First-principles data

Within r2SCAN meta-GGA, Y₃Cu₁₁ (space group Immm) is found to have an Im ε_inter at ħω = 0.5 eV of 124, an Im ε_inter at ħω = 0.75 eV of 59, an Im ε_inter at ħω = 1 eV of 38, an Im ε_inter at ħω = 1.25 eV of 28, an Im ε_inter at ħω = 1.5 eV of 20 and an Im ε_inter at ħω = 2 eV of 13.